Simulation summary

Task: estimate the MACE-MPA-0 (machine-learned potential) result for Co2HfGa (P4/mmm) (-1.5% biaxial strain in the (001) plane) (remark: without LO-TO splitting).
Answer: top optical phonon 191 cm⁻¹

Q: What does PBEsol with spin–orbit coupling give for Sr2Au3ZnGe4 (P-4m2)?
A: The superconducting gap is 0.21 meV, the gap spread is 23 %, the London penetration depth is 56 nm, the coherence length is 410 nm, the Sommerfeld coefficient with phonon enhancement is 14 mJ/(K² mol of formula units) and the states of both spins at Fermi level is 0.37 per eV per atom.

Task: estimate the r2SCAN meta-GGA result for the (100) surface of K2(OH)Br (P21/m) (ending in H over Br).
Answer: outer atoms move out from slab middle (H) 0.17 Å

Q: What does Boltzmann equation in r²SCAN give for SrCa2Co3N3 (Pmmm) (remark: without scattering by spins)?
A: The ratio of the lattice thermal conductivity in r2SCAN at 300 K in the best direction to that in the worst is 6.4, the lattice thermal conductivity in r2SCAN at 300 K in the worst direction is 5.83 W/(m K) and the mean lattice thermal conductivity at 300 K by the Boltzmann equation in r2SCAN is 20.50 W/(m K).

Q: What does r²SCAN+rVV10 give for SrCoGa (P4/nmm)?
A: The interband ε2 (0.5 eV) is 40, the interband ε2 (0.75 eV) is 45, the interband ε2 (1 eV) is 24, the interband ε2 (1.25 eV) is 20, the interband ε2 (1.5 eV) is 18 and the interband ε2 (2 eV) is 14.

Task: estimate the HSE06 hybrid DFT result for SrMoAsO6 (10-10) (P312) (top layer As, then 2 O, from the bulk band edges).
Answer: surface electron affinity 3.7 eV

Task: estimate the PBEsol with spin–orbit coupling result for L21 Au2HfIn.
Answer: plasma energy 5.6 eV, root mean square Fermi speed 0.88 ×10⁶ m/s, states of both spins at Fermi level 0.29 per eV per atom, electron phonon coupling lambda 0.51, transport electron phonon coupling 0.57 and phonon energy below which half of the transport coupling lies 5.7 meV

Q: What does r2SCAN meta-GGA give for Ca2ScZn3 (Cmmm)?
A: The wavelength (dip in reflectance) is 550 nm and the reflectance (dip in reflectance) is 46 %.

Task: estimate the PBEsol+DMFT result for Mn3N (P6322) (remark: not the ground state).
Answer: largest lasting moment of a d shell in the paramagnet 1.177 μB, largest instantaneous moment of a d shell 2.326 μB and mass enhancement of the quasiparticles 2.690

Task: estimate the r2SCAN meta-GGA result for La2Ru3Si (R-3m).
Answer: electrons per atom (filled shells, Si 3p) 2.7 and band centre from the Fermi level (filled shells, Si 3p) -3.36 eV

Q: What does r²SCAN+rVV10 give for a neutral Cu vacancy defect (VCu) in Cu2SnTe3 (Imm2) (Cu-rich)?
A: The defect formation energy is 0.2 eV.

Task: estimate the HSE06 hybrid DFT result for Cd4OF6 (P42/nmc).
Answer: electronic permittivity 2.72, refractive index 1.65, birefringence 0.015, reflectance below the gap 0.060 and electronic polarisability 13.3 Å³ per formula unit

Q: What does r2SCAN meta-GGA give for Ni10SnP3 (P-3m1)?
A: The reflectance (450 nm) is 45 %, the reflectance (550 nm) is 51 %, the reflectance (633 nm) is 55 % and the reflectance (650 nm) is 56 %.

Task: estimate the r²SCAN+U result for Ba2VO(PO4)2 (C2/c).
Answer: net moment 0.1 μB per atom

Task: estimate the r2SCAN meta-GGA result for La3Pt2AuIn3 (P-62m).
Answer: bulk modulus 88 GPa

Q: What does DFT-LDA give for C54 RuAl2 (+1.5% uniaxial strain along [010], other dimensions held)?
A: The lowest optical phonon at the zone centre (negative if imaginary) is 134.0 cm⁻¹.

Task: estimate the r²SCAN+rVV10 result for Ag (001) deposited on SiO2 (100) (rutile structure).
Answer: spacing 2.70 Å

Task: estimate the r2SCAN meta-GGA result for CuCrTiS4 (P2/m).
Answer: electrons per atom (filled shells, Cu 3d) 9.7, band centre from the Fermi level (filled shells, Cu 3d) -2.27 eV, electrons per atom (filled shells, Cr 3d) 4.8, band centre from the Fermi level (filled shells, Cr 3d) -2.71 eV, electrons per atom (filled shells, Ti 3d) 2.6 and band centre from the Fermi level (filled shells, Ti 3d) -3.49 eV

Task: estimate the r²SCAN with HSE06 band edges result for Zr vacancy in ZrSi2O6 (C2/c) (remark: further charges may be stable).
Answer: zero phonon line (hole capture at charge -3) 3.57 eV

Task: estimate the r2SCAN meta-GGA result for La4RuAu (010) (C2/c) (12.7 Å film).
Answer: mean distance to the nearest neighbour 2.939 Å, distance between the film's outermost nuclei 10.75 Å and shortest distance between two atoms 2.793 Å

Task: estimate the GGA-PBEsol result for Cu4TiTeS3 (Cm).
Answer: mean electronic relative permittivity 11.34 and long-wavelength refractive index (mean over directions) 3.368

Q: What does r²SCAN with spin–orbit coupling give for electrons as charge carriers in stannite-type Cu2CdSiTe4 (remark: The undoped crystal's own electrons and holes change the coefficient by 10 μV/K or more up to 10¹⁹ per cm³ at 900 K, and the second set's often at heavier doping and lower temperature too. Those values hang on the gap, and on giving electrons and holes the same relaxation time. r2SCAN usually makes a gap too narrow. HSE06 gives these bands a gap of 1.10 eV)?
A: The Seebeck coefficient at 300 K (doping 1e+18 per cm³) is -386 μV/K, the Seebeck coefficient at 300 K (doping 1e+19 per cm³) is -197 μV/K, the Seebeck coefficient at 300 K (doping 1e+20 per cm³) is -64 μV/K and the Seebeck coefficient at 300 K (doping 1e+21 per cm³) is -18 μV/K.

Q: What does r2SCAN meta-GGA give for the (100) surface of B19 MoIr (Pmma) (ending in MoIr over MoIr)?
A: The work function is 4.8 eV.

Task: estimate the r²SCAN shifted to the HSE06 gap result for Ce2YTiN5 (Cmc21).
Answer: refractive index at 589 nm (along a) 3.45, refractive index at 589 nm (along b) 3.46 and refractive index at 589 nm (along c) 3.33

Task: estimate the PBEsol+DMFT result for Mn2OSe (I-42d) (remark: not the ground state).
Answer: theoretical band gap 2.0 eV

Q: What does r²SCAN+rVV10 give for Na2TeCl5 (Cmcm)?
A: The plasma frequency is 2.64 eV, the rms Fermi velocity is 11.0 ×10⁵ m/s, the resistivity times mean free path is 77.0 ×10⁻¹⁶ Ω m², the lowest plasma frequency is 0.07 eV, the highest plasma frequency is 4.57 eV and the resistivity times mean free path along best axis is 25.7 ×10⁻¹⁶ Ω m².

Task: estimate the PBEsol with spin–orbit coupling result for Ta3B4 (Immm).
Answer: root mean square Fermi speed 0.70 ×10⁶ m/s, coupling weighted logarithmic mean phonon energy 30 meV, coupling weighted root mean square phonon energy 46 meV, lambda times mean square phonon energy 740 meV², phonon energy below which half of lambda lies 22 meV and highest phonon energy 98 meV

Q: What does r²SCAN+rVV10 give for K2AcUS4 (P2/m)?
A: The energy above hull is 16 meV/atom, the cohesive energy is 4.97 eV/atom, the density is 4.82 g/cm³ and the formation energy with spin-orbit coupling is -1.952 eV/atom.

Task: estimate the r2SCAN meta-GGA result for K5(PO4)F2 (Amm2).
Answer: mean electron mass 0.63 electron masses

Task: estimate the HSE06 hybrid DFT result for the Al-N pair (AlZr–NO) in baddeleyite (ZrO2) (remark: the host may rearrange around Al_Zr–N_O(0)).
Answer: net spin moment (charge 0) 0 μB

Q: What does r2SCAN meta-GGA give for Y2AlGe (Amm2) (remark: metallic, and in good metals electrons carry most of the heat)?
A: The bulk over shear modulus is 1.38, the longitudinal sound speed is 5.59 km/s, the transverse sound speed is 3.39 km/s, the mean sound speed is 3.75 km/s, the Debye temperature is 388 K and the minimum lattice thermal conductivity is 0.83 W/(m K).

Task: estimate the r²SCAN+rVV10 shifted to the HSE06 gap result for C12H9BrN2 (P-1).
Answer: theoretical onset above band gap 0.00 eV, onset of direct absorption at 10 per μm 2.17 eV and efficiency of an ideal solar cell 0.5 μm thick by direct absorption 21.1 %